With r2SCAN, we obtain for NaCaLuF$_6$ (P3, trigonal) a unit cell volume (9 atoms) of 106.4 Å³.
Calculations on Ca$_2$Ru$_2$As$_2$N (C2/m, monoclinic) with r2SCAN yield a unit cell volume of 252.6 Å³ and a number of atoms in the cell of 14.
Calculations on Y$_6$NiBi$_2$ (P$\bar{6}$2m, hexagonal) with r2SCAN+rVV10 yield a unit cell volume of 249.0 Å³, a number of atoms in the cell of 9 and a volume per atom of 27.67 Å³.
With SevenNet-0 (machine-learned potential), we obtain for LaPtSbO6 (P-31c) a unit cell volume of 258.2 Å³ and a number of atoms in the cell of 18.
With r2SCAN, we obtain for SrPS$_4$ (P$\bar{1}$, triclinic) a unit cell volume of 307.9 Å³, a number of atoms in the cell of 12 and a volume per atom of 25.66 Å³.
Calculations on RbLi2I3 (Imm2) with r2SCAN+rVV10 yield a unit cell volume of 423.2 Å³ and a number of formula units Z of 2.
Calculations on Hg$_3$Cd$_5$S$_7$Se (P3m1, trigonal) with PET-MAD-S 1.6 (machine-learned potential) yield a unit cell volume of 417.1 Å³ and a number of atoms in the cell of 16.
With LDA, we obtain for vulcanite (CuTe) a unit cell volume of 84.68 Å³, a number of formula units Z of 2 and a volume per atom of 21.17 Å³.
With r2SCAN, we obtain for AgGeIO$_6$ (P312, trigonal) a unit cell volume of 115.9 Å³, a number of formula units Z of 1 and a volume per atom of 12.88 Å³.
With LDA, we obtain for BeCl$_2$ (Fm$\bar{3}$m, cubic) a unit cell volume (12 atoms) of 202.4 Å³ and a volume per atom of 16.87 Å³.
With PET-OMat-S (machine-learned potential), we obtain for MgZrCu (P4/nmm, tetragonal) a unit cell volume of 113.2 Å³, a number of atoms in the cell of 6 and a volume per atom of 18.87 Å³.
With LDA, we obtain for RuCo$_4$Ni (P3m1, trigonal) a unit cell volume of 63.95 Å³ and a number of formula units Z of 1.
With HSE06, we obtain for CoCuNi$_2$ (P2/m, monoclinic) (remark: doubtful: the cell isn't fully relaxed) a unit cell volume (Z = 2) of 94.27 Å³.
With r2SCAN, we obtain for NiRhCuGe (F-43m) a unit cell volume of 197.1 Å³ and a number of atoms in the cell of 16.
With r2SCANh, we obtain for Mo$_3$Zn$_2$N (P4$_1$32, cubic) a unit cell volume of 308.2 Å³ and a number of formula units Z of 4.
Calculations on HfNbV2N4 (P3m1) with r2SCAN+rVV10 yield a unit cell volume of 78.23 Å³ and a number of formula units Z of 1.
Calculations on NiPdIr4Si4 (C2/m) with PBEsol yield a unit cell volume (Z = 2) of 276.0 Å³.
Calculations on AlBAs$_2$ (C2/m, monoclinic) with rev-vdW-DF2 yield a unit cell volume of 294.9 Å³ and a number of formula units Z of 4.
With PBEsol, we obtain for ilmenite-type MgSnO$_3$ a unit cell volume (hexagonal axes) of 340.3 Å³, a number of atoms in the cell of 30 and a volume per atom of 11.34 Å³.
Calculations on SrMgAgSi$_2$ (I$\bar{4}$m2, tetragonal) with HISS+SOC yield a unit cell volume of 210.8 Å³ and a number of atoms in the cell of 10.
With HSE06, we obtain for Ni$_2$PtIrO$_8$ (Cmm2, orthorhombic) a unit cell volume (24 atoms) of 236.4 Å³.
Calculations on ZrTiTe4 (P2/m) with BEEF-vdW yield a unit cell volume (6 atoms) of 181.2 Å³ and a volume per atom of 30.20 Å³.
Calculations on CuZn$_3$C$_2$ (P3m1, trigonal) with r2SCAN yield a unit cell volume (6 atoms) of 78.48 Å³.
Calculations on half-Heusler HfNiSn (F$\bar{4}$3m, cubic) with PET-OMAD-S (machine-learned potential) yield a unit cell volume (Z = 4) of 220.6 Å³.
Calculations on Ti$_3$Co$_2$NiSi$_3$ (P3m1, trigonal) with MACE-MPA-0 (machine-learned potential) yield a unit cell volume of 130.5 Å³, a number of formula units Z of 1 and a volume per atom of 14.49 Å³.
Calculations on Cr2FeGa (Immm) with r2SCAN yield a unit cell volume (Z = 2) of 91.12 Å³.
With PBEsol, we obtain for Co3Au7 (C2/m) a unit cell volume of 306.2 Å³ and a number of atoms in the cell of 20.
With PBEsol, we obtain for LiAlHf$_2$O$_6$ (P4/mmm, tetragonal) a unit cell volume of 128.1 Å³, a number of atoms in the cell of 10 and a volume per atom of 12.81 Å³.
With BLYP, we obtain for ZnCuIn$_4$O$_8$ (F$\bar{4}$3m, cubic) a unit cell volume (56 atoms) of 781.4 Å³.
With HSE06, we obtain for RbAg$_2$Cl$_3$ (Immm, orthorhombic) a unit cell volume (Z = 2) of 333.0 Å³ and a volume per atom of 27.75 Å³.
Calculations on Ta$_2$C (P3m1, trigonal) with r2SCAN yield a unit cell volume of 166.1 Å³ and a number of formula units Z of 4.
Calculations on Zr$_2$Ni$_3$Si$_4$ (Cmce, orthorhombic) with r2SCAN yield a unit cell volume of 486.7 Å³, a number of atoms in the cell of 36 and a volume per atom of 13.52 Å³.